Crystal; Space group; Functional; Result
Ga15In16Si2P31; Pm; r2SCANh; "unit-cell volume 1457 Å³; number of formula units Z 1; volume per atom 22.76 Å³"
ordered Ba0.5Ca0.5HfO3; I4mm; r2SCAN; "unit-cell volume 285.1 Å³; number of atoms in the cell 20; volume per atom 14.26 Å³"
V5Ir; Cmmm; r2SCAN; "unit-cell volume 158.9 Å³; number of formula units Z 2"
Mn2FeO5; Cmcm; r2SCAN+U; unit-cell volume (Z = 4) 352.6 Å³
ordered Ba0.5Ca0.5Mn2P2; Pm; PET-OMat-S (machine-learned potential); unit-cell volume (10 atoms) 181.1 Å³
rock-salt titanium mononitride; -; HSEsol; "unit-cell volume (8 atoms) 73.04 Å³; volume per atom 9.130 Å³"
InAl2As2Bi; Pm; SOGGA11; "unit-cell volume (12 atoms) 324.3 Å³; volume per atom 27.02 Å³"
AlScGdN3; Imm2; PET-OMat-S+D3(BJ) (machine-learned potential); "unit-cell volume 140.1 Å³; number of formula units Z 2"
CuSc6Te2; P-62m; PBEsol; unit-cell volume (Z = 1) 190.3 Å³
BAlPSb; Fmm2; PET-OMat-S (machine-learned potential); "unit-cell volume (Z = 16) 1250 Å³; volume per atom 19.54 Å³"
ReOCl2; Immm; r2SCAN+rVV10; "unit-cell volume 148.1 Å³; number of formula units Z 2; volume per atom 18.51 Å³"
LuRbO2; R-3m; r2SCAN; "unit-cell volume (hexagonal axes) 194.9 Å³; number of atoms in the cell 12"